Computed values

Y4BiSb2As in P2/m by r2SCAN+rVV10 -> states at the Fermi level 0.11 per eV per atom
Cs2BaZnF6 in Fm-3m by HSE06 hybrid DFT -> calculated least direct gap 8.11 eV, calculated band gap with spin-orbit coupling 7.43 eV
NaGd2WO6 in C2/m by r2SCAN+U -> energy above hull 113 meV/atom, density 7.71 g/cm³
Sr2Pd3Sb3 in Immm by r2SCAN+rVV10 -> absorption of a small sphere in water (400 to 700 nm) 19 μm²/μm³, absorption of a small sphere in water (700 to 1350 nm) 9.2 μm²/μm³
Ba2HfO4 in I4/mmm, negative charge carriers (e⁻) by r2SCAN with spin–orbit coupling -> Seebeck coefficient at 600 K (doping 1e+18 per cm³) -529 μV/K, Seebeck coefficient at 600 K (doping 1e+19 per cm³) -334 μV/K, Seebeck coefficient at 600 K (doping 1e+20 per cm³) -170 μV/K, Seebeck coefficient at 600 K (doping 1e+21 per cm³) -90 μV/K
Ca2SnI6 in P-31m by r2SCAN+rVV10 -> hole mass (in the ab plane) 1.4 m_e, hole mass (along c) 0.76 m_e
ordered MgSnAs1.5P0.5 in C2 by r2SCAN meta-GGA -> magnetic moment 0.00 μB/atom
Ru2VO6 in P-421m by DFT (PBEsol) -> bulk modulus 277 GPa
VNi in I41/amd by MEAM (force field) -> lowest optical phonon at the zone centre (negative if imaginary) 213.5 cm⁻¹
Sc3Se2 in Pnma by r2SCAN meta-GGA -> shear modulus 58.8 GPa, Young's modulus 145 GPa, Poisson ratio 0.23, density 4.87 g/cm³, hydrostatic bulk modulus 89.0 GPa, universal anisotropy index 0.15
YFe11Si in C2/m by r2SCAN meta-GGA (remark: metallic, and in good metals electrons carry most of the heat) -> bulk over shear modulus 1.94, longitudinal sound speed 5.61 km/s, transverse sound speed 3.10 km/s, mean sound speed 3.46 km/s, Debye temperature 436 K, minimum lattice thermal conductivity 1.2 W/(m K)
Ba4Ir3NbO12 in R-3m by r2SCAN meta-GGA -> elastic constant (C11) 228 GPa, elastic constant (C12) 90.0 GPa, elastic constant (C13) 102 GPa, elastic constant (C33) 279 GPa, elastic constant (C44) 37.7 GPa, elastic constant (C14) 1.1 GPa
HfIrPdZn in I-4m2 by r2SCAN meta-GGA -> electrons per atom (filled shells, Hf 5d) 3.1, band centre from the Fermi level (filled shells, Hf 5d) -3.27 eV, electrons per atom (filled shells, Ir 5d) 8.2, band centre from the Fermi level (filled shells, Ir 5d) -2.92 eV, electrons per atom (filled shells, Pd 4d) 9.2, band centre from the Fermi level (filled shells, Pd 4d) -3.94 eV
GeSi3H4 in Pm by r2SCAN meta-GGA -> volume 17.6 Å³/atom
C7H10B2O5 in P-1 by r2SCAN+rVV10 -> hole mass (along a) 1.1 m_e, hole mass (at 11° from c) 19 m_e
Na2SrEuF8 in I-4m2 by r2SCAN meta-GGA -> magnetisation 0.34 T
TaFe5Pt6 in Cmmm by r2SCAN meta-GGA -> states at Fermi level with spin-orbit coupling 0.52 per eV per atom, cohesive energy with spin-orbit coupling 5.54 eV/atom
PbMgNiF6 in P-31c by HSE06 hybrid DFT -> calculated band gap 5.99 eV
RbMgBe3F9 in P-6c2 by r2SCAN meta-GGA -> volume 13.1 Å³/atom
Cs2Co3S4 in Ibam by r2SCAN meta-GGA -> electrons per atom (filled shells, Cs 5p) 6.0, band centre from the valence band top (filled shells, Cs 5p) -9.01 eV, electrons per atom (filled shells, Co 3d) 7.5, band centre from the valence band top (filled shells, Co 3d) -2.49 eV, electrons per atom (filled shells, S 3p) 5.0, band centre from the valence band top (filled shells, S 3p) -3.24 eV
sodium ozonide in Imm2 by r2SCAN meta-GGA -> hole mass (along b) 13 m_e, hole mass (along a) 24 m_e, hole mass (along c) 42 m_e
FePt2Zn in P4/mmm by BLYP -> magnetic moment 0.86 μB/atom
ZrMoSi(001) in Pnma, 4.1 Å thick film by r2SCAN meta-GGA -> work function 4.19 eV
MoNiP2 in P63/mmc by r2SCAN meta-GGA -> elastic constant (C11) 319 GPa, elastic constant (C12) 132 GPa, elastic constant (C13) 132 GPa, elastic constant (C33) 370 GPa, elastic constant (C44) 150 GPa